## BiFeO(AsO4) (space group P-1)
r²SCAN+U results
net moment: 0.00 μB/atom

## Sn3Te4(0001) (space group R-3m), Te-terminated, with Sn beneath
r²SCAN+rVV10 results
work function: 4.98 eV

## Zr6AgBi (space group Fmmm)
DFT-r2SCAN results
shear modulus: 36.7 GPa
Young's modulus: 97.7 GPa
Poisson ratio: 0.33
density: 7.97 g/cm³
hydrostatic bulk modulus: 96.5 GPa
universal anisotropy index: 1.4

## 4H-silicon carbide (space group P63mc), Sc_Si-Si_C
DFT-HSE06 results
net spin moment (charge +3): 0 μB
net spin moment (charge +1): 0 μB
net spin moment (charge 0): 1 μB
net spin moment (charge -1): 0 μB

## La8SnSb5 (space group I-4), 119Sn Mössbauer parameters
r²SCAN+rVV10 results
isomer shift against CaSnO3 or SnO2 (Sn): 1.90 mm/s
quadrupole splitting (Sn): -0.32 mm/s
field gradient Vzz (Sn): 3.88 ×10²¹ V/m²
field gradient's asymmetry (Sn): 0.00

## V4Mo5Cr (space group P4/mmm)
DFT-r2SCAN results
shear modulus: 80.4 GPa
Young's modulus: 218 GPa
Poisson ratio: 0.35
density: 8.64 g/cm³
hydrostatic bulk modulus: 245 GPa
universal anisotropy index: 0.95

## RuMo2S4 (space group P-1)
DFT-r2SCAN results
field gradient Vzz (Ru): -3.33 ×10²¹ V/m²
field gradient's asymmetry (Ru): 0.90
quadrupole coupling size (Ru): 37.1 MHz
highest NQR line (Ru): 9.97 MHz

## ZrFe2Si (space group Fm-3m), point defect V_Zr^×, cell size N_atoms = 32
OFR2 results
net spin moment of the cell: 20 μB
largest spin moment on one atom: 2.149 μB

## Ga3AlSb4 (space group Cm)
DFT-r2SCAN results
hole mass (harmonic mean over directions): 0.102 m_e

## NaCl(100) contacted by PtTe(0001)
r²SCAN+rVV10 with HSE06 band edges results
remark: this method failed a lab check: a barrier's change between two metals on one substrate
electron barrier: 3.70 eV
hole barrier: 2.99 eV

## KCaReH9 (space group Pnma)
DFT-r2SCAN results
interband ε2 (3 eV): 1.5
interband ε2 (5 eV): 0.62

## LuNbS2O2 (space group C2)
SevenNet-l3i5+D3(BJ) (machine-learned potential) results
remark: doubtful: the cell and its end members may not have kept one structure
energy of mixing from LuNbO4 and LuNbS4 in the C2/c structure: 122.7 meV/atom

## HgAlBSnO6 (space group R3)
DFT (LDA) results
theoretical smallest direct gap: 1.550 eV

## SrNpN3 (space group C2/m)
r²SCAN shifted to the HSE06 gap+SOC results
theoretical onset above band gap: 0.01 eV
onset of direct absorption at 10 per μm: 1.07 eV
direct absorption at 589 nm: 26 per μm
efficiency of an ideal solar cell 0.5 μm thick by direct absorption: 31.2 %

## Ni2HfSb (space group P63/mmc), neutral Hf vacancy, Hf-rich
DFT-r2SCAN results
unrelaxed formation energy: 3.75 eV
change of net moment: 0.0 μB

## Zr3Ni6Ga2 (space group Im-3m)
DFT-r2SCAN results
permittivity at 633 nm (ε1): -10
permittivity at 633 nm (ε2): 31

## MnZr2TaO8 (space group C2/m)
r²SCAN+U results
rms displacement along one axis at 0 K (Mn): 0.039 Å
rms displacement along one axis at 0 K (Zr): 0.035 Å
rms displacement along one axis at 0 K (Ta): 0.028 Å
rms displacement along one axis at 0 K (O): 0.056 Å

## BaGa2AlGe (space group Imm2)
DFT-r2SCAN results
energy of formation: -0.42 eV/atom

## Cu2GaSnTe4 (space group I-42m)
r²SCAN+rVV10 results
elastic constant (C11): 65.9 GPa
elastic constant (C12): 42.5 GPa
elastic constant (C13): 43.6 GPa
elastic constant (C33): 62.7 GPa
elastic constant (C44): 16.2 GPa
elastic constant (C66): 7.3 GPa

## ZrTiMn2Ge2 (space group P-62m)
DFT-r2SCAN results
largest atomic moment: 3.44 μB
magnetisation: 0.65 T
size of the spin polarisation at Fermi level: 6 %
lead of parallel spins over the best other order: 109 meV per magnetic atom

## CrTi3Te6 (space group R-3)
DFT-r2SCAN results
magnetisation: 0.27 T
spin polarisation at Fermi level: 96 %

## BaYAlSe4 (space group P21/m)
r²SCAN+rVV10 results
electrons per atom (filled shells, Ba 5p): 6.0
band centre from the valence band top (filled shells, Ba 5p): -12.96 eV
electrons per atom (filled shells, Y 4d): 1.7
electrons per atom (filled shells, Al 3p): 1.8
electrons per atom (filled shells, Se 4p): 4.9
band centre from the valence band top (filled shells, Se 4p): -2.20 eV

## SrCO3 (space group R3m), -2.25% biaxial strain in the (11-20) plane
DD-r²SCANH results
theoretical band gap: 8.35 eV

## Ba4Bi2O (space group I4/mmm), electrons
HSE06+SOC results
highest power factor over relaxation time (with a coefficient of at least 100 microvolt per K, 600 K): 6.1 ×10¹⁰ W/(m K² s)
highest power factor over relaxation time (with a coefficient of at least 100 microvolt per K, 900 K): 12 ×10¹⁰ W/(m K² s)